AgNbO3/KTaO3 on KTaO3(001) by a dielectric-dependent hybrid+SOC (remark: this method failed a lab check: barrier for electrons) => conduction-band edge of KTaO3 above that of AgNbO3 0.671 eV
C10H10O6 (C2/c) by r2SCAN+rVV10 => energy above the convex hull 218 meV per atom, E_coh 5.00 eV/atom, ρ_calc 1.67 g/cm³
AgTeO4 (Pca21) by r²SCAN => second-order elastic constant C11 183 GPa, second-order elastic constant C12 83.6 GPa, second-order elastic constant C13 51.1 GPa, second-order elastic constant C22 176 GPa, second-order elastic constant C23 72.3 GPa, second-order elastic constant C33 169 GPa
LaRu12 (I4/mmm) by SOGGA (remark: doubtful: it includes the strain energy of another functional's geometry) => E_form 0.25 eV/atom
CdPtTe2Cl2 (P-3m1) by r2SCAN+rVV10 => m_h* along the lightest direction 0.79 m_0, hole DOS mass 3.16 m_0, separation ΔE between the top valence band and the next lower band at the hole band edge 0.00 eV, minimum splitting between the top two valence bands near the VBM 0.00 eV, splitting between the spin-up and spin-down valence band maxima 0.00 eV
ScAl3(100)/PbTe(100) interface by r2SCAN+rVV10 => minimum interfacial distance 2.81 angstrom
TiMoC2 (R-3m) by r2SCAN+rVV10 => net magnetic moment μ 0.00 μB/atom
BeCdSn2P4 (I-4) by r2SCAN+SOC => Seebeck coefficient S (undoped, DOS scattering, 600 K) -500 uV/K, Seebeck coefficient S (undoped, DOS scattering, 900 K) -315 uV/K
Ba2Sr4Sb3F2 (I4/mmm) by r2SCAN+rVV10 => real part of the relative permittivity at 633 nm 8.1, imaginary dielectric function ε_2(633 nm) 1.9
silver gallium telluride (I-42d), Si(Ga), in the growth that favours it most by r2SCAN+rVV10 with HSE06 band edges (remark: further charges may be stable) => defect formation enthalpy with the Fermi energy at midgap 0.62 eV
SrIr2Al5 (Immm) by r²SCAN => Sr 4d projected DOS at the Fermi level (states/eV per Sr atom) 0.36, Ir 5d projected DOS at the Fermi level (states/eV per Ir atom) 0.41, Al 3p projected DOS at the Fermi level (states/eV per Al atom) 0.34
interface of ZnSe0.0625Te0.9375 with CdS0.75Te0.25 on a (001) ZnTe substrate by HSE06+SOC => conduction-band edge of CdS0.75Te0.25 above that of ZnSe0.0625Te0.9375 -1.115 eV, valence-band edge of ZnSe0.0625Te0.9375 above that of CdS0.75Te0.25 0.636 eV, computed band gap E_g of ZnSe0.0625Te0.9375 1.892 eV, computed band gap E_g of CdS0.75Te0.25 1.414 eV
CuVO4 (Imma), neutral Vac(V), V-rich by r2SCAN+rVV10 => formation energy without structural relaxation 15.13 eV
Ca3Ce2ZrN6 (C2/m) by r²SCAN => lattice vibrational free energy at 50 K 53 meV per atom, lattice vibrational free energy at 100 K 51 meV per atom, lattice vibrational free energy at 200 K 41 meV per atom, lattice vibrational free energy at 298 K 22 meV per atom, lattice vibrational free energy at 600 K -74 meV per atom, lattice vibrational free energy at 1000 K -260 meV per atom
Ag2SCl6 (C2/m) by r²SCAN (remark: without LO-TO splitting) => top zone-centre optical mode 301 cm^-1
cesium uranyl bromide (P2_1/c) by r2SCAN+SOC (remark: The holes are so heavy that they may hop rather than move in bands, which the calculation assumes) => intrinsic carrier concentration at 900 K 1.7e+16 per cm³
Ca8ZnIn2 (C2/m) by r²SCAN => zz component of the In electric-field-gradient tensor in its principal axis system -7.36 ×10²¹ V/m², magnitude of the In quadrupole coupling constant 137 MHz, frequency of the uppermost In NQR line 22.2 MHz
BiSnBS4 (P21), holes by r2SCAN+SOC => S (300 K, doping 1e+18 cm⁻³) 574 uV/K, S (300 K, doping 1e+19 cm⁻³) 376 uV/K, S (300 K, doping 1e+20 cm⁻³) 183 uV/K, S (300 K, doping 1e+21 cm⁻³) 37 uV/K
Rb2HfIBr5 (I4mm) by r2SCAN+rVV10 => effective mass of electrons in the (001) plane 2.1 m_0, electron effective mass along [001] 0.93 m_0
Ti3TlN (Cmcm), (010) surface by r²SCAN => surface energy γ 1.67 J m⁻²
NbTcOsAl (F-43m), (211) surface by r²SCAN => surface energy γ 2.96 J m⁻²
Rb2VF6 (Immm) by r2SCAN+U => electron effective mass along a 22 m_0, electron mass parallel to the b-axis 35 m_0
GaAl3As4 (P2/m) by GFN1-xTB (tight binding) (remark: doubtful: it relaxed to a cell whose proportions differ from the given one's by over 8%) => atomic volume 17.4 Å³ per atom
FePt2Pd (P4/mmm) by r2SCAN+rVV10 (remark: not the ground state) => net magnetic moment μ 1.03 μB/atom